First-principles data

formula  symmetry  system  functional  remark  result
Sn2Pb2S2TeSe  Pm  +2.4% uniaxial strain along [100]  LDA  -  minimum optical phonon frequency ω_min at the Γ point (imaginary modes negative) 29.30 cm⁻¹
SnGa2MgN4  #25  -  LDA  -  minimum optical phonon frequency ω_min at the Γ point (imaginary modes negative) 131.1 cm⁻¹
ordered Zr2In0.5Ga0.5  #12  -  r²SCAN  -  ⟨dNN⟩ (Zr site, 12-fold coordination) 3.141 Å
HoLiO2  #166  -  PBEsol+SOC  -  total magnetic moment per atom 0.97 μB per atom
Pm-3n Nb3Pt(111) on P21/m V2O5(001)  -  -  r²SCAN+rVV10 with HSE06 band edges  this method failed a lab check: a barrier's change between two metals on one substrate  Ec − EF at the interface 0.243 eV; EF − Ev at the interface 2.59 eV
CrVO4-type AlPO4  -  -  DD-RSH-CAM  -  calculated energy by which the lowest direct gap exceeds the band gap with the DD-RSH-CAM functional 0.10 eV
CuB4O7  Cmcm  at 600 K  r²SCAN  -  third-order force as a percentage of the second-order force for classical thermal displacements 14; four-phonon percentage of the total scattering rate of heat-carrying phonons 7; percentage of lattice thermal conductivity from wave-like tunnelling 8
InCs3As2  #61  -  r²SCAN+rVV10  -  shear modulus G 6 GPa; modulus of elasticity 15 GPa